Crystal & Space group & experimental value & Theory & Bulk modulus K [GPa] \\
\hline
CaWO₄ & #88 & bulk modulus = 78 GPa & r2SCAN & 85 \\